[r2SCAN] monoclinic HfO2 in P21/c, vacancy of Hf next to interstitial H: E(−/3−) - E_VBM = 0.96 eV
[DD-RSH-CAM] C2H9BKN in #14, N vacancy (V_N): E(+/0) - E_VBM = 3.20 eV, E_CBM - E(+/0) = 4.32 eV, E(0/−) - E_VBM = 5.10 eV, E_CBM - E(0/−) = 2.42 eV
[HSE06] ScPSe3S in #2, Mg substitutional on Sc (Mg_Sc) (remark: further charges may be stable): E(0/−) - E_VBM = 0.54 eV, E_CBM - E(0/−) = 1.46 eV
[HSE06] ordered MgSn0.5Ge0.5N2 in #31, Mg vacancy (V_Mg): E(4+/3+) - E_VBM = 0.08 eV, E_CBM - E(4+/3+) = 2.66 eV
[DD-RSH-CAM] BaMg2P2 in #164, K substitutional on Ba (K_Ba): E(0/−) - E_VBM = 0.05 eV, E_CBM - E(0/−) = 1.94 eV
[HSE06] La5O2NS4 in #12, H interstitial (H_i): E(+/−) - E_VBM = 1.81 eV, E_CBM - E(+/−) = 0.46 eV
[DD-RSH-CAM] CdZn4O5 in I-4m2, Li on Cd's site (remark: further charges may be stable): E(0/−) - E_VBM = 1.17 eV, E_CBM - E(0/−) = 1.74 eV
[r2SCAN] InGaZnO4 in #10, vacancy–vacancy complex (V_Zn–V_Zn), ordered alloy phase (remark: v_Zn–v_Zn can rearrange into a lower defect): E(−/3−) - E_VBM = 0.97 eV
[DD-RSH-CAM] ordered ZnGeAs0.5P1.5 in #5, As vacancy (V_As): E(0/−) - E_VBM = 0.67 eV, E_CBM - E(0/−) = 1.12 eV
[HSE06] amorphous Zr33.33O66.67 (at.%), S substitutional on Zr (S_Zr), averaged over sites (remark: this method failed its lab check; a learned potential made the glass): E(2+/0) - E_VBM = 2.62 eV, E_CBM - E(2+/0) = 2.59 eV
[r2SCAN with HSE06 band edges] CaGa2S4 in Fddd, interstitial S: E(2+/0) - E_VBM = 0.81 eV, E_CBM - E(2+/0) = 3.14 eV, E(0/2−) - E_VBM = 2.31 eV, E_CBM - E(0/2−) = 1.64 eV
[r2SCAN with HSE06 band edges] 2H-SiC, C vacancy (V_C): E(2+/+) - E_VBM = 1.66 eV, E_CBM - E(2+/+) = 1.50 eV, E(+/0) - E_VBM = 1.89 eV, E_CBM - E(+/0) = 1.27 eV, E(0/−) - E_VBM = 2.66 eV, E_CBM - E(0/−) = 0.50 eV
[HSE06] Ag2SiO3 in #19, H interstitial (H_i): E(+/0) - E_VBM = 1.93 eV, E_CBM - E(+/0) = 0.09 eV
[r2SCAN with HSE06 band edges] Sr5Ge2N6 in #15, Ge-on-N antisite defect (Ge_N), 8f site at (0.22, 0.07, 0.44) (remark: further charges may be stable): E(3+/0) - E_VBM = 0.80 eV, E_CBM - E(3+/0) = 1.71 eV, E(0/−) - E_VBM = 1.65 eV, E_CBM - E(0/−) = 0.85 eV
[r2SCAN with HSE06 band edges] ordered Mg0.25Cd0.75O in #47, Li substitutional on Cd (Li_Cd), on the 2t position at 0.5, 0.5, 0.24: E(0/−) - E_VBM = 0.01 eV, E_CBM - E(0/−) = 1.27 eV
[HSE06] Sr3BN3 in #123, B-on-N antisite defect (B_N), Wyckoff site 2g, x = 0, y = 0, z = 0.34 (remark: further charges may be stable): E(−/2−) - E_VBM = 0.80 eV, E_CBM - E(−/2−) = 0.53 eV
[r2SCAN with HSE06 band edges] stannite-type Cu2MgSnS4, Sn-on-Mg antisite defect (Sn_Mg) (remark: further charges may be stable): E(2+/+) - E_VBM = 0.57 eV, E_CBM - E(2+/+) = 0.91 eV, E(+/0) - E_VBM = 0.84 eV, E_CBM - E(+/0) = 0.64 eV
[r2SCAN+rVV10 with HSE06 band edges] Sr2MgBiSb in #36, Sr vacancy (V_Sr), 4a site at (0, 0.03, 0): E(0/−) - E_VBM = 0.03 eV, E_CBM - E(0/−) = 1.15 eV, E(−/2−) - E_VBM = 0.10 eV, E_CBM - E(−/2−) = 1.08 eV
[HSE06] amorphous Te33.33O66.67 (at.%), Cu interstitial (Cu_i), averaged over sites (remark: this method failed its lab check; a learned potential made the glass; the carrier often lies away from the defect): E(3+/2+) - E_VBM = 0.87 eV, E_CBM - E(3+/2+) = 3.05 eV, E(3+/+) - E_VBM = 1.25 eV, E_CBM - E(3+/+) = 2.67 eV
[HSE06] columbite-type ZnV2O6, Si substitutional on vanadium (Si_V): E(0/−) - E_VBM = 1.34 eV, E_CBM - E(0/−) = 2.16 eV
[DD-RSH-CAM] ordered Hf0.25Zr0.75O2 in #1, H interstitial (H_i): E(+/−) - E_VBM = 4.69 eV, E_CBM - E(+/−) = 1.86 eV
[HSE06] Ba6Te3SeS2 in #12, H interstitial (H_i): E(+/−) - E_VBM = 1.38 eV, E_CBM - E(+/−) = 0.97 eV
[r2SCAN] zircon-type ZrSiO4, N–F complex (N_O–F_O): E(2+/+) - E_VBM = 0.11 eV, E(+/0) - E_VBM = 1.30 eV
[DD-RSH-CAM] wurtzite InAs in #186, As-on-In antisite defect (As_In) (remark: further charges may be stable): E(2+/+) - E_VBM = 0.33 eV, E_CBM - E(2+/+) = 0.24 eV